formula, source, Sommerfeld coefficient [mJ/(mol K²)]
"Nb0.65Zr0.35 (polycrystal, arc-melted, annealed at 1000 C)", lab-measured, 9.5
"YbGa1.41Si0.59 (P6/mmm, AlB2 type, approximate, in 50 kOe field, nearly independent of Ga content)", lab-measured, 8.1
Tl (normal state), lab-measured, 1.53
"URu2Si2 (I4/mmm, body-centred tetragonal, linear fit of C/T vs T^2 above the 17.5 K hidden-order transition)", lab-measured, 155
"U0.80La0.20Al2 (Fd-3m, MgCu2 type (C15), spin-fluctuation enhanced, fit including T^3 ln T term)", lab-measured, 214.71
"NbC0.908 (powder, pressed powder heated in He at 1700 C)", lab-measured, 2.52
"Nb (low-temperature linear term, rough value)", lab-measured, 8.37
"CeOs2 (Fd-3m, polycrystal, C15 (MgCu2 type), fit 6-14 K, low-temperature upturn disregarded)", lab-measured, 24
CuPt (disordered), lab-measured, 1.65
Nb0.66Ir0.34, lab-measured, 3.037
Cs, lab-measured, 3.2
UB2, lab-measured, 9.39
"Tm (apparent low-temperature linear term, magnetically ordered state)", lab-measured, 22.3